Formula & Space group & Theory & Remark & Result \\
\hline
Ga5P2As2Sb & R3m & PBEsol & - & unit-cell volume (hexagonal axes, 30 atoms) 681.7 Å³; volume per atom 22.72 Å³ \\
Pd2Te2SeS & P2_1, monoclinic & PBEsol & - & unit cell volume 266.0 Å³; number of atoms in the cell 12; volume per atom 22.17 Å³ \\
GaAl2Se2S & Cm, monoclinic & PBE+D3(BJ) & - & unit cell volume 563.2 Å³; number of atoms in the cell 24 \\
Rh2O3(III) & - & r2SCAN & - & volume of the conventional unit cell (Z = 8) 414.4 Å³; volume per atom 10.36 Å³ \\
In4BN2Sb3 & R3m & r²SCAN+D3(BJ)-ATM & - & unit cell volume (hexagonal axes) 670.6 Å³; number of formula units Z 3 \\
Zn5SSe4 & R3m, rhombohedral & LDA & - & unit-cell volume (hexagonal axes) 646.3 Å³; number of formula units Z 3 \\
AlAgPd2 & P4/mmm, tetragonal & PBEsol & - & volume of the unit cell 58.96 Å³; number of atoms in the cell 4 \\
Zr6C3O2 & C2/m, monoclinic & PBEsol & - & cell volume V (22 atoms) 295.4 Å³ \\
ZrPtZnIn & F-43m & r2SCAN & - & volume of the conventional unit cell (16 atoms) 286.2 Å³ \\
ZnHgCdMg2S5 & Cm, monoclinic & r2SCAN & - & unit cell volume 462.4 Å³; number of formula units Z 2 \\
Cu2Ga2S3Te & C2 & r2SCAN & - & conventional cell volume 329.2 Å³; number of formula units Z 2 \\
Fe4SrSb12 & Im-3, cubic & PBE & - & unit cell volume (Z = 2) 783.3 Å³ \\
LiBiZr2O6 & R3 & PBEsol & - & cell volume V (hexagonal axes, 30 atoms) 391.9 Å³ \\
HgCd3As8 & C222, orthorhombic & PET-OMat-S (machine-learned potential) & - & cell volume V 645.0 Å³; number of atoms in the cell 24; volume per atom 26.87 Å³ \\
InSc2N3 & P-3m1, trigonal & r2SCAN & - & unit cell volume (Z = 1) 70.76 Å³ \\
Ga2V3O8 & P63mc & r2SCAN & - & cell volume (26 atoms) 267.5 Å³ \\
VAl3Fe6Si2 & Cmmm, orthorhombic & PBEsol & - & volume of the unit cell (24 atoms) 262.2 Å³ \\
AlAuNi2 & P4/mmm, tetragonal & HSE12s & - & unit cell volume (Z = 1) 50.63 Å³ \\
OsAlO4 & P21/c & PBEsol & doubtful & unit cell volume 118.4 Å³; number of atoms in the cell 12 \\
PtIrZr2GeSb & Pmm2, orthorhombic & r2SCAN & - & unit cell volume (6 atoms) 122.5 Å³ \\
Ga21Si2As21 & P1, triclinic & r²SCANh & - & unit-cell volume 990.0 Å³; number of formula units Z 1 \\
LaH3 & P63/mmc & HSE06 & - & volume of the conventional unit cell (Z = 2) 97.82 Å³ \\
TaBi3O7 & P-1, triclinic & SevenNet-0+D3(BJ) (machine-learned potential) & - & conventional cell volume (22 atoms) 325.4 Å³ \\
TiSn2Te6 & R-3, rhombohedral & optB88-vdW & - & unit cell volume (hexagonal axes, Z = 3) 867.1 Å³ \\